DFT results

formula & space group & method & result \\
\hline
orthorhombic Ba$_{3}$Pt$_{4}$Sn$_{4}$ & Immm & r²SCAN & distance to the convex hull 81 meV/atom; E$_{coh}$ 4.65 eV/atom; DOS at the Fermi level 0.50 per eV per atom; unrenormalized Sommerfeld coefficient γ$_{0}$ 13.0 mJ/(mol K²); D$_{calc}$ 9.11 g/cm^3; DFT+SOC formation energy -0.806 eV/atom \\
tetragonal TaRu$_{3}$Si$_{2}$ & P4/mmm & r²SCAN & distance to the convex hull 36 meV/atom; E$_{coh}$ 6.61 eV/atom; DOS at the Fermi level 0.55 per eV per atom; unrenormalized Sommerfeld coefficient γ$_{0}$ 7.74 mJ/(mol K²); D$_{calc}$ 11.14 g/cm^3; DFT+SOC formation energy -0.584 eV/atom \\
Li2TaVSe4 & P-6m2 & r²SCAN & distance to the convex hull 45 meV/atom; E$_{coh}$ 4.37 eV/atom; DOS at the Fermi level 0.16 per eV per atom; unrenormalized Sommerfeld coefficient γ$_{0}$ 2.96 mJ/(mol K²); D$_{calc}$ 6.49 g/cm^3; DFT+SOC formation energy -1.129 eV/atom \\
tetragonal Ta$_{2}$RhB$_{2}$ & P4/mbm & r²SCAN & distance to the convex hull 79 meV/atom; E$_{coh}$ 7.46 eV/atom; DOS at the Fermi level 0.49 per eV per atom; unrenormalized Sommerfeld coefficient γ$_{0}$ 5.85 mJ/(mol K²); D$_{calc}$ 13.68 g/cm^3; DFT+SOC formation energy -0.717 eV/atom \\
YCuAl3 & I4mm & r²SCAN & distance to the convex hull 0.0 meV/atom; E$_{coh}$ 4.25 eV/atom; DOS at the Fermi level 0.25 per eV per atom; unrenormalized Sommerfeld coefficient γ$_{0}$ 2.90 mJ/(mol K²); D$_{calc}$ 4.29 g/cm^3 \\
tetragonal YPd$_{8}$Cu$_{4}$ & I4/mmm & r²SCAN & distance to the convex hull 13 meV/atom; E$_{coh}$ 4.37 eV/atom; DOS at the Fermi level 0.41 per eV per atom; unrenormalized Sommerfeld coefficient γ$_{0}$ 12.6 mJ/(mol K²); D$_{calc}$ 10.26 g/cm^3 \\
RbKPdAs & Ama2 & r²SCAN+rVV10 & distance to the convex hull 5 meV/atom; E$_{coh}$ 2.77 eV/atom; DOS at the Fermi level 0.31 per eV per atom; unrenormalized Sommerfeld coefficient γ$_{0}$ 2.92 mJ/(mol K²); D$_{calc}$ 4.44 g/cm^3 \\
Ba2RuPdGa6 & R-3m & r²SCAN & distance to the convex hull 50 meV/atom; E$_{coh}$ 3.68 eV/atom; DOS at the Fermi level 0.38 per eV per atom; unrenormalized Sommerfeld coefficient γ$_{0}$ 9.1 mJ/(mol K²); D$_{calc}$ 6.70 g/cm^3 \\
hexagonal Ta$_{2}$RhGa$_{3}$ & P6$_{3}$/mmc & r²SCAN & distance to the convex hull 44 meV/atom; E$_{coh}$ 5.42 eV/atom; DOS at the Fermi level 0.51 per eV per atom; unrenormalized Sommerfeld coefficient γ$_{0}$ 7.14 mJ/(mol K²); D$_{calc}$ 12.38 g/cm^3; DFT+SOC formation energy -0.440 eV/atom \\
monoclinic Ag$_{8}$InGa$_{2}$ & C2/m & r²SCAN & distance to the convex hull 21 meV/atom; E$_{coh}$ 2.83 eV/atom; DOS at the Fermi level 0.27 per eV per atom; unrenormalized Sommerfeld coefficient γ$_{0}$ 7.0 mJ/(mol K²); D$_{calc}$ 9.68 g/cm^3 \\
orthorhombic ZrNbCr & Imma & r²SCAN & distance to the convex hull 92 meV/atom; E$_{coh}$ 5.11 eV/atom; DOS at the Fermi level 0.90 per eV per atom; unrenormalized Sommerfeld coefficient γ$_{0}$ 6.36 mJ/(mol K²); D$_{calc}$ 7.09 g/cm^3 \\
tetragonal Sr$_{2}$Au$_{3}$Ga$_{4}$Sn & P-4m2 & r²SCAN & distance to the convex hull 9 meV/atom; E$_{coh}$ 3.44 eV/atom; DOS at the Fermi level 0.37 per eV per atom; unrenormalized Sommerfeld coefficient γ$_{0}$ 8.6 mJ/(mol K²); D$_{calc}$ 8.77 g/cm^3; DFT+SOC formation energy -0.609 eV/atom \\
tetragonal NbAuZn & P4/nmm & r²SCAN & distance to the convex hull 73 meV/atom; E$_{coh}$ 3.92 eV/atom; DOS at the Fermi level 0.36 per eV per atom; unrenormalized Sommerfeld coefficient γ$_{0}$ 2.52 mJ/(mol K²); D$_{calc}$ 11.96 g/cm^3; DFT+SOC formation energy -0.158 eV/atom \\
SrPt4B & P6/mmm & r²SCAN & distance to the convex hull 0.0 meV/atom; E$_{coh}$ 5.82 eV/atom; DOS at the Fermi level 0.44 per eV per atom; unrenormalized Sommerfeld coefficient γ$_{0}$ 6.30 mJ/(mol K²); D$_{calc}$ 14.55 g/cm^3; DFT+SOC formation energy -0.674 eV/atom \\
hexagonal Ti$_{2}$AuAl$_{3}$ & P6$_{3}$/mmc & r²SCAN & distance to the convex hull 0.0 meV/atom; E$_{coh}$ 4.44 eV/atom; DOS at the Fermi level 0.61 per eV per atom; unrenormalized Sommerfeld coefficient γ$_{0}$ 8.70 mJ/(mol K²); D$_{calc}$ 6.45 g/cm^3; DFT+SOC formation energy -0.531 eV/atom \\
orthorhombic Ca$_{4}$CuAg$_{3}$ & Pmm2 & r²SCAN & distance to the convex hull 13 meV/atom; E$_{coh}$ 2.85 eV/atom; DOS at the Fermi level 0.59 per eV per atom; unrenormalized Sommerfeld coefficient γ$_{0}$ 11.20 mJ/(mol K²); D$_{calc}$ 4.36 g/cm^3 \\
orthorhombic Sr$_{3}$Rh$_{3}$Cu$_{8}$ & Immm & r²SCAN & distance to the convex hull 124 meV/atom; E$_{coh}$ 3.81 eV/atom; DOS at the Fermi level 0.48 per eV per atom; unrenormalized Sommerfeld coefficient γ$_{0}$ 15.8 mJ/(mol K²); D$_{calc}$ 6.92 g/cm^3 \\
orthorhombic MgPd$_{3}$ & Pmmn & r²SCAN & distance to the convex hull 14 meV/atom; E$_{coh}$ 3.96 eV/atom; DOS at the Fermi level 0.60 per eV per atom; unrenormalized Sommerfeld coefficient γ$_{0}$ 5.64 mJ/(mol K²); D$_{calc}$ 9.34 g/cm^3 \\
cubic CaLa$_{3}$Co & Pm-3m & r²SCAN & distance to the convex hull 73 meV/atom; E$_{coh}$ 3.69 eV/atom; DOS at the Fermi level 1.22 per eV per atom; unrenormalized Sommerfeld coefficient γ$_{0}$ 14.40 mJ/(mol K²); D$_{calc}$ 4.91 g/cm^3 \\
monoclinic La$_{2}$CoPN & P2$_{1}$/m & r²SCAN & distance to the convex hull 140 meV/atom; E$_{coh}$ 5.35 eV/atom; DOS at the Fermi level 0.37 per eV per atom; unrenormalized Sommerfeld coefficient γ$_{0}$ 4.35 mJ/(mol K²); D$_{calc}$ 6.46 g/cm^3 \\
orthorhombic IrAu$_{2}$Zn$_{8}$ & Immm & r²SCAN & distance to the convex hull 5 meV/atom; E$_{coh}$ 2.56 eV/atom; DOS at the Fermi level 0.26 per eV per atom; unrenormalized Sommerfeld coefficient γ$_{0}$ 6.7 mJ/(mol K²); D$_{calc}$ 11.05 g/cm^3; DFT+SOC formation energy -0.220 eV/atom \\
rhombohedral La$_{8}$RhIr$_{4}$ & R-3m & r²SCAN & distance to the convex hull 32 meV/atom; E$_{coh}$ 5.73 eV/atom; DOS at the Fermi level 0.71 per eV per atom; unrenormalized Sommerfeld coefficient γ$_{0}$ 21.7 mJ/(mol K²); D$_{calc}$ 8.05 g/cm^3; DFT+SOC formation energy -0.667 eV/atom \\
rhombohedral Ti$_{3}$NbV$_{8}$ & R3m & r²SCAN & distance to the convex hull 90 meV/atom; E$_{coh}$ 4.76 eV/atom; DOS at the Fermi level 1.74 per eV per atom; unrenormalized Sommerfeld coefficient γ$_{0}$ 49.2 mJ/(mol K²); D$_{calc}$ 5.96 g/cm^3 \\
tetragonal Ru$_{2}$FeGa & P4/mmm & r²SCAN & distance to the convex hull 32 meV/atom; E$_{coh}$ 5.22 eV/atom; DOS at the Fermi level 0.77 per eV per atom; unrenormalized Sommerfeld coefficient γ$_{0}$ 7.28 mJ/(mol K²); D$_{calc}$ 10.34 g/cm^3 \\